Computed values

NaYMgWO6 (P21)
functional: r²SCAN
largest shear thickness coupling k2: 3.0 %
largest clamped film e31f: 0.53 C/m²
largest harvesting figure: 1.8 GPa

InO4Ta (I41md)
functional: r²SCAN
largest shear thickness coupling k2: 0.1 %
largest clamped film e31f: 0.29 C/m²
largest harvesting figure: 0.25 GPa

B2NbO6Rb (Pmn21)
functional: r²SCAN
largest shear thickness coupling k2: 0.8 %
largest clamped film e31f: 0.58 C/m²
largest harvesting figure: 3.5 GPa

Ge2N2O (Cmc21)
functional: r²SCAN
largest shear thickness coupling k2: 3.4 %
largest clamped film e31f: 0.45 C/m²
largest harvesting figure: 3.4 GPa

B36CCa3Si9 (R3m)
functional: r²SCAN
largest shear thickness coupling k2: 0.0 %
largest clamped film e31f: 0.00 C/m²
largest harvesting figure: 0 GPa

Cd2CuInS4 (I-42m)
functional: r²SCAN
largest shear thickness coupling k2: 2.7 %
largest clamped film e31f: 0.31 C/m²
largest harvesting figure: 1.0 GPa

CaCu2SnS4 (I-42m)
functional: r²SCAN
largest shear thickness coupling k2: 8.5 %
largest clamped film e31f: 0.48 C/m²
largest harvesting figure: 2.5 GPa

HfP2Se6 (R3)
functional: r2SCAN+rVV10 and r2SCAN
largest shear thickness coupling k2: 0.3 %
largest clamped film e31f: 0.10 C/m²
largest harvesting figure: 0.1 GPa

AlCaO6ScSi (C2)
functional: r²SCAN
largest shear thickness coupling k2: 0.7 %
largest clamped film e31f: 0.21 C/m²
largest harvesting figure: 0.47 GPa

ordered MoTe0.5S1.5 (P3m1)
functional: r2SCAN+rVV10 and r2SCAN
largest shear thickness coupling k2: 1.2 %
largest clamped film e31f: 0.08 C/m²
largest harvesting figure: 0.04 GPa

S4Sn3Sr (Pm)
functional: r2SCAN+rVV10 and r2SCAN
largest shear thickness coupling k2: 2.9 %
largest clamped film e31f: 0.52 C/m²
largest harvesting figure: 0.9 GPa

ordered Mg0.5Cd0.5Te (Pmc21)
functional: r2SCAN+rVV10 and r2SCAN
largest shear thickness coupling k2: 1.3 %
largest clamped film e31f: 0.19 C/m²
largest harvesting figure: 0.5 GPa